Simulation summary

ZrIr2In (Pmmm) | vdW-DF3-opt1 | density of states within about 0.2 eV of the Fermi level: 0.291 states/eV per atom | mean Fermi velocity: 6.578 10⁵ m/s
trigonal In4N3Sb (P3m1) | BEEF-vdW | density of states within about 0.2 eV of the Fermi level: 0.191 states/eV per atom
tetragonal ZrRu2Zn (P4/mmm) | BEEF-vdW | density of states within about 0.2 eV of the Fermi level: 1.154 states/eV per atom | mean Fermi velocity: 2.948 10⁵ m/s | shear modulus (Hill average): 68.18 GPa | Young's modulus (Hill average): 180.7 GPa | elastic constant C11: 259.0 GPa | elastic constant C12: 110.8 GPa
hexagonal Pt3B (P6_322) | SCAN | density of states within about 0.2 eV of the Fermi level: 0.350 states/eV per atom
BaMnAs (P4/nmm), on the lattice of BaMnP | PBEsol+SOC | density of states within about 0.2 eV of the Fermi level: 0.636 states/eV per atom | largest spin moment on one atom: 1.873 μB | largest orbital moment on one atom, in size: 0.024 μB
rhombohedral Mn4GaGe3 (R3) | PBEsol | density of states within about 0.2 eV of the Fermi level: 0.818 states/eV per atom | spin polarisation near the Fermi level: 15.64 % | largest spin moment on one atom: 1.736 μB
orthorhombic SiPb (Ibam), cell parameters taken from SiSn | PBEsol (remark: doubtful) | density of states within about 0.2 eV of the Fermi level: 0.537 states/eV per atom
LaYCu2 (Fm-3m), (110) surface, 9.9 Å film | HSE06 | density of states within about 0.2 eV of the Fermi level: 0.708 states/eV per atom
delta′-NbN (P6_3/mmc), under uniaxial strain of -1.6% in the [0001] direction | LDA | density of states within about 0.2 eV of the Fermi level: 0.210 states/eV per atom | mean Fermi velocity: 5.135 10⁵ m/s | energy relative to the unstrained cell: 5.191 meV/atom | uniaxial stress, positive in tension: -9.757 GPa
orthorhombic W2Mo (Cmmm) | MS2 | density of states within about 0.2 eV of the Fermi level: 0.480 states/eV per atom
tetragonal YbAu2Si2(100) surface (I4/mmm), 4.3 Å slab | SG4 (remark: doubtful) | density of states within about 0.2 eV of the Fermi level: 0.544 states/eV per atom
tetragonal ScZr3Al2 (P-4m2), cell parameters taken from ScZr3Sn2 | r2SCAN | density of states within about 0.2 eV of the Fermi level: 0.766 states/eV per atom | Drude plasma energy (mean over directions): 2.748 eV | Drude plasma energy (in the basal plane): 3.011 eV | Drude plasma energy (along c): 2.124 eV | resistivity times mean free path, ρλ (mean over directions): 21.15 10⁻¹⁶ Ω m² | resistivity times mean free path, ρλ (in the basal plane): 17.77 10⁻¹⁶ Ω m²
orthorhombic Ru3NiAl6(010) surface (Amm2), 8.6 Å slab | HSE06 | density of states within about 0.2 eV of the Fermi level: 0.310 states/eV per atom
cubic ScZrRuFe(110) surface (F-43m), 11.1 Å slab | PBEsol | density of states within about 0.2 eV of the Fermi level: 0.983 states/eV per atom | spin polarisation near the Fermi level: -22.48 % | largest spin moment on one atom: 2.021 μB
orthorhombic Zr2NbIr (Ama2), cell parameters taken from Ta2NbIr | HSE06 | density of states within about 0.2 eV of the Fermi level: 0.722 states/eV per atom
rock-salt ThN(001) surface (Fm-3m), 7.7 Å slab | PBEsol | density of states within about 0.2 eV of the Fermi level: 0.382 states/eV per atom
Sr2LaAg6, (10-10) surface slab, ~14 Å slab cut parallel to the {11-20} planes of the hexagonal parent structure | vdW-DF3-opt1 | density of states within about 0.2 eV of the Fermi level: 0.535 states/eV per atom
tetragonal LaIr2In2(100) surface (I4/mmm), 6.4 Å slab | r2SCAN | density of states within about 0.2 eV of the Fermi level: 0.759 states/eV per atom